Simulation summary

- orthorhombic MgHg₂Se₃ (space group Imm2): an optimally tuned hybrid (PBE-based) tuned short-range Fock exchange fraction α 28.2 %, Wannier function spread (tuning orbital) 3.67 Å²